Computed values

Calculations on Ba$_{3}$IrC$_{3}$N$_{3}$ (P6$_{3}$/m) (at 300 K) with r2SCAN yield a third-order force as a percentage of the second-order force for classical thermal displacements of 18.
Calculations on MgIn2Se4 (R-3m) (at 600 K) with r²SCAN+rVV10 yield a third-order force as a percentage of the second-order force for classical thermal displacements of 28, a percentage of the inverse lifetime of heat-carrying phonons due to four-phonon collisions of 23 and a percentage of lattice thermal conductivity from wave-like tunnelling of 4.
With r²SCAN+rVV10, we obtain for AuYTe$_{2}$ (R3m) (at 300 K) a third-order force as a percentage of the second-order force for classical thermal displacements of 24, a percentage of the inverse lifetime of heat-carrying phonons due to four-phonon collisions of 28 and a percentage of lattice thermal conductivity from wave-like tunnelling of 7.
Calculations on barium platinate (P6$_{3}$mc) (at 300 K) with r2SCAN yield a third-order force as a percentage of the second-order force for classical thermal displacements of 15, a percentage of the inverse lifetime of heat-carrying phonons due to four-phonon collisions of 11 and a percentage of lattice thermal conductivity from wave-like tunnelling of 2.
Calculations on L10 IrMn (at 600 K) with r2SCAN yield a third-order force as a percentage of the second-order force for classical thermal displacements of 18, a percentage of the inverse lifetime of heat-carrying phonons due to four-phonon collisions of 10 and a percentage of lattice thermal conductivity from wave-like tunnelling of 1.
Calculations on cubic aluminium arsenide (at 300 K) with r2SCAN yield a third-order force as a percentage of the second-order force for classical thermal displacements of 16, a percentage of the inverse lifetime of heat-carrying phonons due to four-phonon collisions of 18 and a percentage of lattice thermal conductivity from wave-like tunnelling of 0.00.
With r²SCAN+U, we obtain for Mn$_{3}$O$_{2}$F$_{4}$ (P4$_{2}$/mnm) (at 600 K) a third-order force as a percentage of the second-order force for classical thermal displacements of 25, a percentage of the inverse lifetime of heat-carrying phonons due to four-phonon collisions of 14 and a percentage of lattice thermal conductivity from wave-like tunnelling of 19.
With r2SCAN, we obtain for alpha-ditantalum carbide (at 300 K) a third-order force as a percentage of the second-order force for classical thermal displacements of 10, a percentage of the inverse lifetime of heat-carrying phonons due to four-phonon collisions of 14 and a percentage of lattice thermal conductivity from wave-like tunnelling of 0.00.
Calculations on MnNiO$_{2}$F$_{2}$ (P2/c) (at 300 K) with r²SCAN+U yield a third-order force as a percentage of the second-order force for classical thermal displacements of 15, a percentage of the inverse lifetime of heat-carrying phonons due to four-phonon collisions of 5 and a percentage of lattice thermal conductivity from wave-like tunnelling of 2.
With r²SCAN+U, we obtain for NiAsO$_{4}$ (I4$_{1}$md) (at 300 K) a third-order force as a percentage of the second-order force for classical thermal displacements of 12, a percentage of the inverse lifetime of heat-carrying phonons due to four-phonon collisions of 6 and a percentage of lattice thermal conductivity from wave-like tunnelling of 3.
With r2SCAN, we obtain for cobalt monoboride (Pnma) (at 600 K) a third-order force as a percentage of the second-order force for classical thermal displacements of 20, a percentage of the inverse lifetime of heat-carrying phonons due to four-phonon collisions of 10 and a percentage of lattice thermal conductivity from wave-like tunnelling of 2.
With r2SCAN, we obtain for Hf$_{2}$N$_{2}$S (P-3m1) (at 600 K) a third-order force as a percentage of the second-order force for classical thermal displacements of 18, a percentage of the inverse lifetime of heat-carrying phonons due to four-phonon collisions of 9 and a percentage of lattice thermal conductivity from wave-like tunnelling of 3.
With r2SCAN, we obtain for La2Ti2O7 (P21) (at 300 K) a third-order force as a percentage of the second-order force for classical thermal displacements of 13, a percentage of the inverse lifetime of heat-carrying phonons due to four-phonon collisions of 9 and a percentage of lattice thermal conductivity from wave-like tunnelling of 46.
Calculations on CuTi$_{2}$ (I4/mmm) (at 600 K) with r2SCAN yield a third-order force as a percentage of the second-order force for classical thermal displacements of 18, a percentage of the inverse lifetime of heat-carrying phonons due to four-phonon collisions of 19 and a percentage of lattice thermal conductivity from wave-like tunnelling of 6.
Calculations on Al$_{5}$Bi$_{3}$O$_{12}$ (Ia-3d) (at 300 K) with r2SCAN yield a third-order force as a percentage of the second-order force for classical thermal displacements of 13, a percentage of the inverse lifetime of heat-carrying phonons due to four-phonon collisions of 13 and a percentage of lattice thermal conductivity from wave-like tunnelling of 46.
Calculations on VMnO$_{4}$ (Imma) (at 300 K) with r²SCAN+U yield a third-order force as a percentage of the second-order force for classical thermal displacements of 14, a percentage of the inverse lifetime of heat-carrying phonons due to four-phonon collisions of 10 and a percentage of lattice thermal conductivity from wave-like tunnelling of 4.